Computed values

compound	symmetry	method	result
K₂Cu₃RuF₁₂	R3̄m, no. 166	r²SCAN+U	magnitude of C<sub>Q</sub>(Cu) 118 MHz; max. NQR freq. (Cu) 58.9 MHz; electric field gradient (EFG) V<sub>zz</sub> at ruthenium nuclei -24.1 ×10²¹ V/m²; (V<sub>xx</sub> − V<sub>yy</sub>)/V<sub>zz</sub> at the Ru site 0.09; magnitude of C<sub>Q</sub>(Ru) 268 MHz; max. NQR freq. (Ru) 80.1 MHz
Pd<sub>6</sub>ZnSb	P4/mmm	r²SCAN	magnitude of C<sub>Q</sub>(Sb) 18.7 MHz; max. NQR freq. (Sb) 5.61 MHz
BaNi2Sb2	C2/m	r²SCAN	magnitude of C<sub>Q</sub>(Ni) 6.04 MHz; max. NQR freq. (Ni) 3.33 MHz; electric field gradient (EFG) V<sub>zz</sub> at antimony nuclei 22.3 ×10²¹ V/m²; (V<sub>xx</sub> − V<sub>yy</sub>)/V<sub>zz</sub> at the Sb site 0.33; magnitude of C<sub>Q</sub>(Sb) 293 MHz; max. NQR freq. (Sb) 86.2 MHz
MnVS<sub>4</sub>	C2/m	r²SCAN+rVV10	magnitude of C<sub>Q</sub>(V) 5.11 MHz; max. NQR freq. (V) 1.09 MHz
Zr<sub>2</sub>Ti<sub>3</sub>Co<sub>2</sub>	C2/m	r²SCAN	magnitude of C<sub>Q</sub>(Co) 53.3 MHz; max. NQR freq. (Co) 11.1 MHz
RhTe<sub>6</sub>I<sub>3</sub>	R-3c	r²SCAN+rVV10	magnitude of C<sub>Q</sub>(I) 611 MHz; max. NQR freq. (I) 181 MHz
praseodymium(III) hydroxide	P6<sub>3</sub>/m	r²SCAN	magnitude of C<sub>Q</sub>(H) 0.316 MHz; max. NQR freq. (H) 0.238 MHz
CsRbHg<sub>2</sub>F<sub>8</sub>	I-4	r²SCAN	magnitude of C<sub>Q</sub>(Rb) 7.76 MHz; max. NQR freq. (Rb) 3.88 MHz